First-principles data

crystal	space group	method	result
C15H15ClO6	P21	r²SCAN+rVV10	electron mass (at 4° from a) 6.9 m_e; electron mass (along b) 10 m_e; electron mass (at 4° from the normal to the ab plane) 17 m_e
orthorhombic Al₂Ra₂O₅	Ima2	r2SCAN	electron mass (along a) 0.29 m_e; electron mass (along b) 0.42 m_e; electron mass (along c) 0.43 m_e
monoclinic PuCe₂Ca₃P₆	C2/m	r2SCAN	electron mass (along b) 33 m_e
Rb2Cu2HfTe4	C222	r²SCAN+rVV10	electron mass (along a) 0.39 m_e; electron mass (along c) 0.48 m_e; electron mass (along b) 1.2 m_e
tetragonal MgNaRbTe₂	I4̄m2	r²SCAN+rVV10	electron mass (in the ab plane) 0.23 m_e; electron mass (along c) 0.26 m_e
monoclinic InMnIBr₂	P2₁/m	r²SCAN+U+rVV10	electron mass (along b) 0.57 m_e; electron mass (along a) 1.2 m_e; electron mass (normal to the ab plane) 7.9 m_e
monoclinic ScLaNa₂Te₄	P2/m	r²SCAN+rVV10	electron mass (along b) 0.50 m_e; electron mass (normal to the bc plane) 0.66 m_e; electron mass (along c) 1.2 m_e
K3Gd(BO3)2	Pnnm	r2SCAN	electron mass (along a) 0.43 m_e; electron mass (along b) 0.68 m_e; electron mass (along c) 0.68 m_e
monoclinic W₂NdRbO₈	C2/c	r2SCAN	electron mass (at 17° from a) 3.0 m_e; electron mass (at 17° from the normal to the ab plane) 3.6 m_e; electron mass (along b) 11 m_e
AlSnBrCl4	C2/m	r²SCAN+rVV10	electron mass (along b) 0.29 m_e; electron mass (at 16° from [101]) 5.5 m_e; electron mass (at 4° from [10−1]) 39 m_e
triclinic C₁₆H₁₇NO₆	P1̄	r²SCAN+rVV10	electron mass (at 3° from a) 18 m_e
Rb2KAmCl6	R-3m	r²SCAN+rVV10	electron mass (in the ab plane) 26 m_e; electron mass (along c) 20 m_e
monoclinic C₁₁H₁₃NO	P2₁	r²SCAN+rVV10	electron mass (along b) 1.1 m_e; electron mass (at 18° from [101]) 2.3 m_e; electron mass (at 11° from [10−1]) 11 m_e
monoclinic NpK₃Si₂O₈	C2/m	r2SCAN	electron mass (along b) 8.7 m_e
monoclinic PbSe₂O₆	P2₁/c	r2SCAN	electron mass (at 16° from the normal to the bc plane) 0.50 m_e; electron mass (along b) 0.66 m_e; electron mass (at 16° from c) 1.9 m_e
trigonal NaCsSeCl₆	P312	r²SCAN+rVV10	electron mass (in the ab plane) 9.2 m_e; electron mass (along c) 3.6 m_e
monoclinic Na₂TlCO₇P	P2₁/m	r2SCAN	electron mass (along b) 0.53 m_e; electron mass (at 5° from the normal to the bc plane) 0.75 m_e; electron mass (at 5° from c) 1.4 m_e
trigonal PaGaInCl₆	P3̄1c	r²SCAN+rVV10	electron mass (in the ab plane) 42 m_e; electron mass (along c) 34 m_e
hexagonal MnBaS₃	P6₃/mmc	r2SCAN	electron mass (in the ab plane) 0.97 m_e; electron mass (along c) 0.48 m_e
orthorhombic VFr₂S₂	Ibam	r²SCAN+rVV10	electron mass (along c) 1.3 m_e; electron mass (along b) 1.4 m_e; electron mass (along a) 2.6 m_e
monoclinic C₉H₉ClO₃	P2₁	r²SCAN+rVV10	electron mass (along b) 4.2 m_e; electron mass (at 10° from the normal to the bc plane) 23 m_e; electron mass (at 10° from c) 43 m_e
C6H3CsN2O6	P-1	r²SCAN+rVV10	electron mass (at 2° from [111]) 1.6 m_e; electron mass (at 13° from [01−1]) 6.5 m_e; electron mass (at 7° from a) 22 m_e
C3H6LiO7P	P-1	r²SCAN+rVV10	electron mass (at 21° from [110]) 1.4 m_e; electron mass (at 17° from [1−10]) 5.7 m_e
tetragonal VSnO₄	I4₁md	r²SCAN+U	electron mass (in the ab plane) 4.0 m_e; electron mass (along c) 7.0 m_e
triclinic C₁₁H₉ClN₂O₂	P1̄	r²SCAN+rVV10	electron mass (at 4° from [011]) 1.3 m_e; electron mass (at 17° from the normal to the bc plane) 14 m_e; electron mass (at 15° from [11−1]) 19 m_e
hexagonal AgSrAs	P6₃/mmc	r2SCAN	electron mass (in the ab plane) 0.020 m_e; electron mass (along c) 0.27 m_e
monoclinic AlSrSbO₅	C2/c	r2SCAN	electron mass (at 13° from c) 0.42 m_e; electron mass (along b) 0.45 m_e; electron mass (at 13° from the normal to the bc plane) 0.46 m_e
monoclinic C₂H₁₄N₂Nd₂O₁₆S₄	P2₁/c	r²SCAN+rVV10	electron mass (along b) 1.5 m_e; electron mass (along c) 2.1 m_e; electron mass (along a) 14 m_e
orthorhombic TaNiSr₄O₈	Cmmm	r²SCAN+U	electron mass (along a) 0.85 m_e; electron mass (along c) 0.88 m_e; electron mass (along b) 5.0 m_e
orthorhombic IrK₂RbO₂	Pnnm	r2SCAN	electron mass (along b) 12 m_e; electron mass (along a) 30 m_e
monoclinic Ga₄FeMgO₈	Cm	r²SCAN+U	electron mass (at 6° from the normal to the ab plane) 0.27 m_e; electron mass (across that direction) 0.28 m_e
CuFe2O4	P4122	r²SCAN+U	electron mass (in the ab plane) 1.0 m_e; electron mass (along c) 2.0 m_e